First-principles data

formula  space group  system  functional  remark  result
interface of InAs1−xPx (x = 0.5625) with InAs1−xPx (x = 0.75) grown on InP(001)  -  -  HSE06 with spin–orbit coupling  -  electron barrier from the first layer into the second 0.084 eV; hole barrier from the first layer into the second 0.113 eV; calculated first layer's gap 0.896 eV; calculated second layer's gap 1.094 eV
AlGe4  No. 63  -  r2SCAN  -  energy of formation 0.02 eV per atom
SrZrO3  Imma  holes  r2SCAN with spin–orbit coupling  -  Seebeck coefficient at 300 K (doping 1e+18 per cm³) 737 μV/K; Seebeck coefficient at 300 K (doping 1e+19 per cm³) 539 μV/K; Seebeck coefficient at 300 K (doping 1e+20 per cm³) 345 μV/K; Seebeck coefficient at 300 K (doping 1e+21 per cm³) 173 μV/K
half-Heusler ZrPdPb  No. 216  -  r2SCAN  -  energy above hull 0.0 meV/atom; cohesive energy 4.84 eV/atom; density 10.07 g/cm³; formation energy with spin-orbit coupling -0.635 eV/atom
holmium oxyfluoride (HoOF)  No. 166  at a temperature of 600 K  r2SCAN  -  cubic forces at classical thermal displacements percent of harmonic 21; four phonon percent of heat carrying phonons scattering 10; tunnelling percent of conductivity 14
CaIr2As2  P3221  -  r2SCAN with spin–orbit coupling  -  valence spin splitting 110 meV; conduction spin splitting 110 meV; conduction spin splitting coefficient α 0.75 eV Å
Na2UTiN4  No. 10  -  r2SCAN with spin–orbit coupling  -  r2SCAN gap with the coupling 0.50 eV
trigonal ZrS2(0001)/cubic CaTe(100)  -  -  r2SCAN+rVV10  -  work of separation 0.305 J/m²; shortest distance across 3.13 Å; interface dipole 0.484 eV
Sr3SeO6  No. 14  at a temperature of 300 K  r2SCAN  -  cubic forces at classical thermal displacements percent of harmonic 12; four phonon percent of heat carrying phonons scattering 14; tunnelling percent of conductivity 25
C11H15LaO10  No. 2  -  HSE06  -  calculated least direct gap 4.02 eV; calculated band gap with spin-orbit coupling 4.02 eV
Ti3Ge4Si2  C222  -  LDA  -  density of states within about 0.2 eV of the Fermi level 0.455 states/eV per atom
CuBSe2  No. 33  at a temperature of 600 K  r2SCAN  -  lattice thermal conductivity (a) 3.1 W/(m K); lattice thermal conductivity (b) 3.0 W/(m K); lattice thermal conductivity (c) 3.7 W/(m K)
YWC2  No. 62  (1 0 1) surface plane, Y-terminated, with C and Y beneath  r2SCAN  -  tensile surface stress averaged over directions -3.2 N/m
Pb4SSeTe2  P3m1  -  TM  -  calculated smallest direct gap 0.942 eV
Co2Ni5Cu  Immm  -  r2SCAN  -  mean Bader charge (Co) 0.14 e; mean Bader charge (Ni) -0.06 e; mean Bader charge (Cu) 0.00 e
O0.6Al0.4 glass  -  substitutional Eu on the Al site, mean of the individual site values  r2SCAN  the same calculation in HSE06 failed its lab check; a learned potential made the glass  transition level above valence band (+1/0) 0.01 eV; transition level above valence band (0/-1) 2.83 eV
C5H7N3  P212121  -  r2SCAN+rVV10  -  elastic constant (C11) 22.2 GPa; elastic constant (C12) 12.7 GPa; elastic constant (C13) 11.4 GPa; elastic constant (C22) 18.4 GPa; elastic constant (C23) 9.6 GPa; elastic constant (C33) 70.6 GPa
Hf2In  No. 194  -  r2SCAN  -  nearest neighbours (Hf–In) 2.88 Å; nearest neighbours (Hf–Hf) 3.00 Å
LaOTeSe2  No. 129  -  r2SCAN  -  rms displacement along one axis at 298 K (La) 0.086 Å; rms displacement along one axis at 298 K (O) 0.092 Å; rms displacement along one axis at 298 K (Te) 0.099 Å; rms displacement along one axis at 298 K (Se) 0.109 Å
Sc2TiC2  No. 15  in the Sc2VC2 lattice  PBEsol  doubtful  electron-phonon coupling constant λ 0.276; electrons' mean free path at 300 K 5.291 nm
TlScGeSe3  No. 11  -  r2SCAN+rVV10  -  field gradient Vzz (Ge) -6.53 ×10²¹ V/m²; field gradient's asymmetry (Ge) 0.32; quadrupole coupling size (Ge) 30.9 MHz; highest NQR line (Ge) 5.11 MHz
Hf3Nb3Al2  No. 47  -  r2SCAN  -  volume 18.8 Å³ per atom
Fe3ScO6  No. 206  -  r2SCAN+U, by a search for non-collinear orders  -  net moment with spins free to turn 0.00 μB per formula unit
ZrNiZn2  F-43m  -  r2SCAN  -  energy of formation -0.34 eV per atom